orthorhombic Ru5CrTa6 (space group No. 65) / r2SCAN meta-GGA / magnon band width: 189 meV
cubic Al2IrFe (space group No. 225) / r2SCAN meta-GGA / magnon band width: 219 meV